DFT results

HfPd (P4/nmm) / hybrid DFT (HSE06) / unit cell volume (4 atoms): 73.33 Å³
Sr2PdPtAu2Al4 (Amm2) / DFT-PBEsol / unit cell volume (Z = 2): 407.2 Å³
Ga3AlN4 (Pm) / hybrid DFT (HSE06) / unit cell volume: 88.96 Å³ / number of atoms in the cell: 8
PuRhIrGe2 (I-4m2) / DFT (r2SCAN) / unit cell volume: 179.3 Å³ / number of atoms in the cell: 10